DFT results

| compound | space group | functional | remark | result |
|---|---|---|---|---|
| RuNi2Cd | Fm-3m, #225 | PBE | - | unit cell volume (16 atoms) 222.0 Å³ |
| InTaO4 | C2/m, #12 | PBEsol | - | conventional cell volume 341.4 Å³; number of atoms in the cell 24; volume per atom 14.23 Å³ |
| Li2CaO2 | P-3m1, #164 | BEEF-vdW | - | volume of the unit cell (5 atoms) 54.20 Å³; volume per atom 10.84 Å³ |
| Cs3ClI2 | P-3m1, #164 | r²SCAN | - | volume of the unit cell (Z = 1) 318.2 Å³; volume per atom 53.03 Å³ |
| CaIn3 | Fm-3m, #225 | r²SCAN | - | cell volume V 428.9 Å³; number of atoms in the cell 16; volume per atom 26.80 Å³ |
| LiFeSeS | I212121 | AM05 | not the ground state; doubtful | volume of the unit cell 307.1 Å³; number of formula units Z 4; volume per atom 19.19 Å³ |
| CsMnPuCl6 | P312 | r²SCAN+U+rVV10 | - | volume of the unit cell (9 atoms) 309.0 Å³ |
| NbRu5PtAl5 | I-4m2, #119 | PBEsol | - | cell volume V (Z = 2) 328.1 Å³; volume per atom 13.67 Å³ |
| Ti2GaN | P6_3/mmc, #194 | r²SCAN | - | cell volume 103.1 Å³; number of formula units Z 2 |
| IrCu2Al3 | P-3m1 | PBEsol | - | volume of the conventional unit cell (6 atoms) 78.73 Å³ |
| SnS2 | Fd-3m, #227 | SCAN | - | cell volume (Z = 16) 1131 Å³; volume per atom 23.57 Å³ |
| AlB2-type TaB2 | P6/mmm, #191 | SevenNet-l3i5 (machine-learned potential) | - | cell volume V (3 atoms) 27.77 Å³ |